Simulation summary

With r²SCAN, we obtain for the (103) surface of AcInSi (Imma) a specific surface energy of 0.76 J m⁻².
Calculations on the (101) surface of Mo2Co (I4/mcm) (5.5 Å film) with GGA-PBEsol yield a specific surface energy of 3.34 J m⁻².
Calculations on the (100) surface plane of cubic tantalum mononitride with r2SCAN+rVV10 yield a specific surface energy of 1.54 J m⁻².
With PET-MAD-S 1.6 (machine-learned potential), we obtain for the (0001) surface plane of α-quartz-type carbon dioxide (film 7.7 angstroms in thickness) a specific surface energy of -0.87 J m⁻².
With r²SCAN, we obtain for the (001) surface plane of YZrV2Si2 (P4mm) a specific surface energy of 1.24 J m⁻².
With WC, we obtain for the (110) surface of B2 PdCu (Pm-3m) (8.5 Å film) (remark: doubtful: it includes the strain energy of another functional's geometry) a specific surface energy of 1.70 J m⁻².
Calculations on the (001) surface plane of rocksalt lithium chloride (Fm-3m) (film 15.4 angstroms in thickness) with PET-OMat-S (machine-learned potential) yield a specific surface energy of 0.12 J m⁻².
Calculations on the (0001) surface of TaGe2 (P6222) (9.0 Å film) with MACE-MPA-0 (machine-learned potential) yield a specific surface energy of 1.48 J m⁻².
With r2SCAN+D4, we obtain for the (20-1) surface plane of YSiCl5 (C2/m) a specific surface energy of 0.15 J m⁻².
With r2SCAN+rVV10, we obtain for the (0001) surface of BaInGeH (P3m1) (remark: may be polar) a specific surface energy of 0.74 J m⁻².
With GGA-PBEsol, we obtain for the (110) surface of tetragonal SiS2 (I-42d) (9.5 Å film) a specific surface energy of 0.70 J m⁻².
With r²SCAN, we obtain for the (110) surface plane of Ruddlesden-Popper strontium orthotitanate (I4/mmm) a specific surface energy of 1.00 J m⁻².
Calculations on the (111) surface of LiPtAl2 (Fm-3m) with r2SCAN+rVV10 yield a specific surface energy of 1.46 J m⁻².
Calculations on the (11-20) surface plane of MgZn3S2Te2 (P3m1) (film 4.2 angstroms in thickness) with GGA-PBE yield a specific surface energy of 0.20 J m⁻².
Calculations on the (001) surface of Sc2InN3 (Immm) (19.2 Å film) with GGA-PBEsol yield a specific surface energy of 2.77 J m⁻².
In the lab, SiO2 (quartz, P3121) shows a mean surface energy of 0.78 J/m² (powder). Calculations on the (0001) surface plane of quartz (silicon dioxide) (P3221) (film 11.0 angstroms in thickness) with GGA-PBE yield a specific surface energy of 2.22 J m⁻².